DFT results

1. ZrP$_{2}$S$_{7}$ (Fddd): r2SCAN+rVV10 rms displacement of Zr along the a axis at 298 K 0.107 angstrom, square root of the b-axis mean-square displacement of Zr at 298 K 0.099 angstrom, square root of the c-axis mean-square displacement (MSD) of Zr at 298 K 0.088 angstrom, rms displacement of P along the a axis at 298 K 0.120 angstrom, square root of the b-axis mean-square displacement of P at 298 K 0.106 angstrom, square root of the c-axis mean-square displacement (MSD) of P at 298 K 0.088 angstrom
2. AgInP2Se6 (P-31c): r2SCAN+rVV10 square root of the c-axis mean-square displacement (MSD) of Se at 298 K 0.142 angstrom, rms displacement of Se perpendicular to c at 298 K 0.119 angstrom
3. Mg2Al2Te2S3 (P-3m1): r2SCAN+rVV10 square root of the c-axis mean-square displacement (MSD) of Mg at 298 K 0.119 angstrom, rms displacement of Mg perpendicular to c at 298 K 0.119 angstrom, square root of the c-axis mean-square displacement (MSD) of Al at 298 K 0.105 angstrom, rms displacement of Al perpendicular to c at 298 K 0.103 angstrom, square root of the c-axis mean-square displacement (MSD) of Te at 298 K 0.110 angstrom, rms displacement of Te perpendicular to c at 298 K 0.096 angstrom
4. PtGeS$_{4}$ (C2/m): r2SCAN+rVV10 rms displacement of Pt along the a axis at 298 K 0.080 angstrom, square root of the b-axis mean-square displacement of Pt at 298 K 0.056 angstrom, square root of the c-axis mean-square displacement (MSD) of Pt at 298 K 0.058 angstrom, rms displacement of Ge along the a axis at 298 K 0.103 angstrom, square root of the b-axis mean-square displacement of Ge at 298 K 0.071 angstrom, square root of the c-axis mean-square displacement (MSD) of Ge at 298 K 0.069 angstrom